formula, space group, theory, result
YCo2B2, "I4/mmm, tetragonal", r2SCAN meta-GGA, unit-cell volume (10 atoms) 117.5 Å³; volume per atom 11.75 Å³
MgAl2S2Se2, C2, DFT (PBEsol), unit cell volume 326.2 Å³; number of formula units Z 2; volume per atom 23.30 Å³
TiVMn2, "Fm-3m, cubic", r2SCAN meta-GGA, cell volume (Z = 4) 208.8 Å³
ZrPtIn, P63/mmc, DFT-LDA, conventional cell volume (6 atoms) 111.0 Å³
Li2PbGeTe4, "I-42m, tetragonal", PET-OMat-S (machine-learned potential), unit cell volume 488.5 Å³; number of formula units Z 2; volume per atom 30.53 Å³
HfTiMnRh, "P4mm, tetragonal", PET-OMat-S (machine-learned potential), unit cell volume (4 atoms) 61.05 Å³; volume per atom 15.26 Å³
SbTe2Se3, "Pm, monoclinic", DFT (PBEsol), volume of the unit cell (Z = 1) 161.3 Å³
WPt, "Pmma, orthorhombic", r2SCAN meta-GGA, unit cell volume 61.24 Å³; number of formula units Z 2
ZrMn6AlInSn4, "P-6m2, hexagonal", PET-OMat-S (machine-learned potential), volume of the unit cell 220.9 Å³; number of formula units Z 1
IrAsS, "Pmn21, orthorhombic", PET-OMat-S (machine-learned potential), conventional cell volume 103.9 Å³; number of formula units Z 2
NbRu2, "Fd-3m, cubic", HSE12, unit cell volume (Z = 8) 360.7 Å³
La7Cu8GaO16, "C2/m, monoclinic", r2SCANh, unit cell volume 1088 Å³; number of formula units Z 2
Sr4ScSbS4, I4/m, vdW-DF3-opt2, unit-cell volume 534.2 Å³; number of formula units Z 2; volume per atom 26.71 Å³
rosiaite-type SrSb2O6, -, DFT (PBE), cell volume V 136.1 Å³; number of formula units Z 1
LiCrGe2O6, C2/c, rigid-ion Morse (force field), unit cell volume (Z = 4) 462.9 Å³
MoSTe, R3m, optB88-vdW, conventional cell volume (hexagonal axes) 198.2 Å³; number of atoms in the cell 9